Computed values

| crystal | space group | functional | result | measured |
|---|---|---|---|---|
| LaNiRhZn | R3m | r²SCAN | energy above hull 76 meV/atom; cohesive energy 4.36 eV/atom; states at Fermi level 0.62 per eV per atom; unenhanced Sommerfeld coefficient 5.84 mJ/(mol K²); density 7.91 g/cm³ | - |
| Pt$_3$LaGe$_2$ | P6$_3$/mmc, #194 | r²SCAN | energy above hull 90 meV/atom; cohesive energy 5.64 eV/atom; states at Fermi level 0.45 per eV per atom; unenhanced Sommerfeld coefficient 6.42 mJ/(mol K²); density 12.8 g/cm³; formation energy with spin-orbit coupling -0.821 eV/atom | - |
| PtPdZr$_6$ | I4/mmm, #139 | r²SCAN | energy above hull 35 meV/atom; cohesive energy 5.95 eV/atom; states at Fermi level 0.72 per eV per atom; unenhanced Sommerfeld coefficient 13.68 mJ/(mol K²); density 8.52 g/cm³; formation energy with spin-orbit coupling -0.460 eV/atom | - |
| CsCl-type PbLi | - | r²SCAN | energy above hull 0.0 meV/atom; cohesive energy 2.52 eV/atom; states at Fermi level 0.32 per eV per atom; unenhanced Sommerfeld coefficient 1.52 mJ/(mol K²); density 8.01 g/cm³; formation energy with spin-orbit coupling -0.337 eV/atom | formation enthalpy = -61.2 kJ/mol (β-brass type, 298 K) |
| Al$_2$PdRu | P4/mmm, #123 | r²SCAN | energy above hull 0.0 meV/atom; cohesive energy 5.30 eV/atom; states at Fermi level 0.19 per eV per atom; unenhanced Sommerfeld coefficient 1.84 mJ/(mol K²); density 7.95 g/cm³ | - |
| IrZn$_2$K$_3$O$_6$ | C2/m, #12 | r²SCAN | energy above hull 74 meV/atom; cohesive energy 3.87 eV/atom; states at Fermi level 0.11 per eV per atom; unenhanced Sommerfeld coefficient 3.1 mJ/(mol K²); density 5.79 g/cm³; formation energy with spin-orbit coupling -1.409 eV/atom | - |
| Mg$_{17}$YLa | R3m, #160 | r²SCAN | energy above hull 9 meV/atom; cohesive energy 2.01 eV/atom; states at Fermi level 0.40 per eV per atom; unenhanced Sommerfeld coefficient 17.9 mJ/(mol K²); density 2.30 g/cm³ | - |
| InZnY$_2$ | P4/mmm, #123 | r²SCAN | energy above hull 25 meV/atom; cohesive energy 3.54 eV/atom; states at Fermi level 0.68 per eV per atom; unenhanced Sommerfeld coefficient 6.40 mJ/(mol K²); density 6.07 g/cm³ | - |
| La2MgNi2 | Cmmm | r²SCAN | energy above hull 0.0 meV/atom; cohesive energy 4.03 eV/atom; states at Fermi level 0.77 per eV per atom; unenhanced Sommerfeld coefficient 9.10 mJ/(mol K²); density 5.91 g/cm³ | - |
| Ga$_3$Zn$_2$Ba$_2$ | C2/m, #12 | r²SCAN | energy above hull 87 meV/atom; cohesive energy 2.60 eV/atom; states at Fermi level 0.56 per eV per atom; unenhanced Sommerfeld coefficient 9.17 mJ/(mol K²); density 5.44 g/cm³ | - |
| GaZn$_3$Pt$_3$ | R-3m, #166 | r²SCAN | energy above hull 80 meV/atom; cohesive energy 4.00 eV/atom; states at Fermi level 0.26 per eV per atom; unenhanced Sommerfeld coefficient 4.27 mJ/(mol K²); density 12.91 g/cm³; formation energy with spin-orbit coupling -0.497 eV/atom | - |
| Cu$_3$LaCs$_2$F$_{12}$ | R-3m, #166 | r²SCAN | energy above hull 36 meV/atom; cohesive energy 4.22 eV/atom; states at Fermi level 0.04 per eV per atom; unenhanced Sommerfeld coefficient 1.6 mJ/(mol K²); density 4.84 g/cm³ | - |